DFT results

At the DFT (r2SCAN) level, C40 tantalum disilicide (space group P6<sub>4</sub>22) (at a temperature of 300 K) shows a frequency at 50% cumulative lattice thermal conductivity of 71 cm⁻¹ and a frequency at 90% cumulative lattice thermal conductivity of 132 cm⁻¹.
According to r2SCAN+rVV10, orthorhombic Ba<sub>2</sub>YScS<sub>5</sub> (space group Cmc2<sub>1</sub>) (at a temperature of 300 K) has a frequency at 50% cumulative lattice thermal conductivity of 41 cm⁻¹ and a frequency at 90% cumulative lattice thermal conductivity of 162 cm⁻¹.
According to DFT (r2SCAN), rhombohedral ZnInPS (space group R3m) (at a temperature of 600 K) has a frequency at 50% cumulative lattice thermal conductivity of 41 cm⁻¹ and a frequency at 90% cumulative lattice thermal conductivity of 89 cm⁻¹.
According to r2SCAN+rVV10, hexagonal WMoTeSe<sub>3</sub> (space group P-6m2) (at a temperature of 600 K) has a frequency at 50% cumulative lattice thermal conductivity of 67 cm⁻¹ and a frequency at 90% cumulative lattice thermal conductivity of 111 cm⁻¹.
At the DFT (r2SCAN) level, monoclinic GaAl<sub>2</sub>CrS<sub>6</sub> (space group C2/c) (at a temperature of 300 K) shows a frequency at 50% cumulative lattice thermal conductivity of 53 cm⁻¹ and a frequency at 90% cumulative lattice thermal conductivity of 124 cm⁻¹.
According to r2SCAN+U, rhombohedral NiMn<sub>2</sub>Ti<sub>3</sub>(PO<sub>4</sub>)<sub>6</sub> (space group R3) (at a temperature of 300 K) has a frequency at 50% cumulative lattice thermal conductivity of 55 cm⁻¹ and a frequency at 90% cumulative lattice thermal conductivity of 166 cm⁻¹.
According to r2SCAN+U, orthorhombic Bi<sub>12</sub>FeO<sub>20</sub> (space group I222) (at a temperature of 300 K) has a frequency at 50% cumulative lattice thermal conductivity of 27 cm⁻¹ and a frequency at 90% cumulative lattice thermal conductivity of 264 cm⁻¹.
At the r2SCAN+rVV10 level, trigonal Ca<sub>3</sub>Se<sub>2</sub>S (space group P-3m1) (at a temperature of 600 K) shows a frequency at 50% cumulative lattice thermal conductivity of 79 cm⁻¹ and a frequency at 90% cumulative lattice thermal conductivity of 152 cm⁻¹.
According to r2SCAN+U, orthorhombic Ba<sub>4</sub>CoNbO<sub>8</sub> (space group Cmmm) (at a temperature of 600 K) has a frequency at 50% cumulative lattice thermal conductivity of 50 cm⁻¹ and a frequency at 90% cumulative lattice thermal conductivity of 209 cm⁻¹.
According to r2SCAN+rVV10, monoclinic Ba<sub>3</sub>Sb<sub>2</sub>S<sub>7</sub> (space group C2/c) (at a temperature of 600 K) has a frequency at 50% cumulative lattice thermal conductivity of 27 cm⁻¹ and a frequency at 90% cumulative lattice thermal conductivity of 53 cm⁻¹.
According to r2SCAN+rVV10, USb2O6 (space group C2/m) (at 600 K) has a frequency at 50% cumulative lattice thermal conductivity of 56 cm⁻¹ and a frequency at 90% cumulative lattice thermal conductivity of 350 cm⁻¹.
According to r2SCAN+U, triclinic V<sub>4</sub>O<sub>7</sub>F<sub>5</sub> (space group P1) (at a temperature of 300 K) has a frequency at 50% cumulative lattice thermal conductivity of 89 cm⁻¹ and a frequency at 90% cumulative lattice thermal conductivity of 220 cm⁻¹.
At the DFT (r2SCAN) level, orthorhombic MgScInS<sub>4</sub> (space group Imma) (at a temperature of 600 K) shows a frequency at 50% cumulative lattice thermal conductivity of 46 cm⁻¹ and a frequency at 90% cumulative lattice thermal conductivity of 125 cm⁻¹.
At the r2SCAN+U level, trigonal CsV(SO<sub>4</sub>)<sub>2</sub> (space group P-3) (at a temperature of 300 K) shows a frequency at 50% cumulative lattice thermal conductivity of 65 cm⁻¹ and a frequency at 90% cumulative lattice thermal conductivity of 331 cm⁻¹.
At the r2SCAN+rVV10 level, In7Te10 (space group R32) (at 300 K) shows a frequency at 50% cumulative lattice thermal conductivity of 12 cm⁻¹ and a frequency at 90% cumulative lattice thermal conductivity of 38 cm⁻¹.
At the r2SCAN+U level, monoclinic K<sub>2</sub>Co<sub>3</sub>V<sub>2</sub>O<sub>8</sub>(OH)<sub>2</sub> (space group C2/m) (at a temperature of 300 K) shows a frequency at 50% cumulative lattice thermal conductivity of 54 cm⁻¹ and a frequency at 90% cumulative lattice thermal conductivity of 152 cm⁻¹.
At the DFT (r2SCAN) level, SrCu2(TeO3)2Cl2 (space group P21) (at 300 K) shows a frequency at 50% cumulative lattice thermal conductivity of 37 cm⁻¹ and a frequency at 90% cumulative lattice thermal conductivity of 106 cm⁻¹.
According to DFT (r2SCAN), tetragonal CuCoAlSe<sub>4</sub> (space group P4<sub>1</sub>22) (at a temperature of 600 K) has a frequency at 50% cumulative lattice thermal conductivity of 44 cm⁻¹ and a frequency at 90% cumulative lattice thermal conductivity of 84 cm⁻¹.
According to DFT (r2SCAN), MgTa2O6 (space group Pmn21) (at 600 K) has a frequency at 50% cumulative lattice thermal conductivity of 79 cm⁻¹ and a frequency at 90% cumulative lattice thermal conductivity of 177 cm⁻¹.
According to DFT (r2SCAN), γ′-Cu<sub>3</sub>Al (at a temperature of 300 K) has a frequency at 50% cumulative lattice thermal conductivity of 86 cm⁻¹ and a frequency at 90% cumulative lattice thermal conductivity of 144 cm⁻¹.
According to DFT (r2SCAN), monoclinic Y<sub>2</sub>Te<sub>4</sub>O<sub>11</sub> (space group C2/c) (at a temperature of 300 K) has a frequency at 50% cumulative lattice thermal conductivity of 44 cm⁻¹ and a frequency at 90% cumulative lattice thermal conductivity of 145 cm⁻¹.
According to r2SCAN+rVV10, orthorhombic ordered Bi<sub>2</sub>Se<sub>1.5</sub>S<sub>1.5</sub> (space group Pmc2<sub>1</sub>) (at a temperature of 300 K) has a frequency at 50% cumulative lattice thermal conductivity of 25 cm⁻¹ and a frequency at 90% cumulative lattice thermal conductivity of 85 cm⁻¹.
At the DFT (r2SCAN) level, cubic Ca<sub>6</sub>HfO<sub>8</sub> (space group Fm-3m) (at a temperature of 600 K) shows a frequency at 50% cumulative lattice thermal conductivity of 70 cm⁻¹ and a frequency at 90% cumulative lattice thermal conductivity of 217 cm⁻¹.
According to DFT (r2SCAN), tetragonal Y<sub>3</sub>C<sub>4</sub> (space group P4/mnc) (at a temperature of 600 K) has a frequency at 50% cumulative lattice thermal conductivity of 61 cm⁻¹ and a frequency at 90% cumulative lattice thermal conductivity of 167 cm⁻¹.